At the GGA-PBEsol level, orthorhombic Ba<sub>2</sub>PbF<sub>6</sub> in #71 (remark: without LO-TO splitting) shows a highest phonon wavenumber at q = 0 (without LO–TO splitting) of 308 cm⁻¹. According to r²SCAN, orthorhombic CaMgAuAl in #36 has a wavelength of the reflectance dip of 660 nm and a R at the reflectance dip of 51 %. According to r²SCAN, tetragonal CuAmOS in #129 has a mean imaginary part of the interband dielectric function from 800 to 2500 nm of 4.2. At the r²SCAN+rVV10 level, FrAgMgS2 in Cmme shows a formation energy relative to the convex hull of 0.0 meV atom⁻¹, a volumetric mass density of 5.07 g/cm^3 and a formation energy with SOC of -1.181 eV per atom.